First-principles data

rhombohedral K3TeO3F3 (R3), +3% biaxial strain in (0001), no Poisson relaxation | DFT-r2SCAN | mean biaxial stress (tension positive): 2.587 GPa